IrNi2Pd3 [Amm2, no. 38] / MS-PBEl (remark: doubtful: it includes the strain energy of another functional's geometry) / alloy formation enthalpy from the Amm2 parent compounds IrNi5 and IrPd5 -24.21 meV atom⁻¹